We ran r²SCAN+U on BiCrTeO6 in P-31c, no. 163 and found that its elastic constant (C11) is 282 GPa, its elastic constant (C12) is 125 GPa, its elastic constant (C13) is 102 GPa, its elastic constant (C33) is 182 GPa, its elastic constant (C44) is 77.4 GPa and its elastic constant (C15) is 21.5 GPa.

When ZrCo2B2 in I4/mmm, no. 139 is calculated with r²SCAN, the elastic constant (C11) is 447 GPa, the elastic constant (C12) is 168 GPa, the elastic constant (C13) is 156 GPa, the elastic constant (C33) is 356 GPa, the elastic constant (C44) is 199 GPa and the elastic constant (C66) is 232 GPa.

We ran r²SCAN on AgZrF6 in P-1 and found that its elastic constant (C11) is 33.9 GPa, its elastic constant (C12) is -4.5 GPa, its elastic constant (C13) is 17.8 GPa, its elastic constant (C22) is 22.4 GPa, its elastic constant (C23) is 14.1 GPa and its elastic constant (C33) is 51.2 GPa.

When BaSr3Zr4Se12 in Pm, no. 6 is calculated with r²SCAN+rVV10, the elastic constant (C46) is 0.2 GPa.